Computed values

Q: What does DFT (PBEsol) give for Au2GaSr in R-3m, no. 166?
A: The unit cell volume (hexagonal axes) is 277.8 Å³ and the number of formula units Z is 3.

Task: estimate the HSE06 hybrid DFT result for B2CS in I-42d, no. 122.
Answer: unit cell volume 139.1 Å³ and number of formula units Z 4

Task: estimate the r²SCAN+rVV10 result for CoRh4V4 in I4/mmm, no. 139.
Answer: unit cell volume (18 atoms) 233.8 Å³

Q: What does r2SCAN meta-GGA give for B7PRu8 in P-6m2, no. 187?
A: The unit cell volume (Z = 1) is 168.2 Å³.

Q: What does r2SCAN meta-GGA give for Ti4FeZn in P4/mmm?
A: The unit cell volume is 90.36 Å³ and the number of atoms in the cell is 6.

Task: estimate the DFT-LDA result for half-Heusler LiZnAs in F-43m.
Answer: unit cell volume 195.7 Å³ and number of atoms in the cell 12

Task: estimate the MACE-MPA-0+D3(BJ) (machine-learned potential) result for F6HgPb in R-3, no. 148.
Answer: unit cell volume (hexagonal axes) 396.8 Å³ and number of formula units Z 3

Q: What does r²SCAN+rVV10 give for CaH2O4Sn in Fdd2, no. 43?
A: The unit cell volume (Z = 8) is 652.8 Å³.